* TiMo3Se2Te6 (P3m1), neutral Se vacancy (next to 3 Ti), 36-atom cell: r²SCAN+rVV10 average outward breathing displacement of the defect's nearest neighbours 0.855 Å, largest displacement of a host atom 2.143 Å
* ilmenite cadmium metastannate (R-3, #148), neutral Sn on the Cd site (SnCd), cell size N_atoms = 40: DFT-r2SCAN average outward breathing displacement of the defect's nearest neighbours 0.027 Å, largest displacement of a host atom 0.060 Å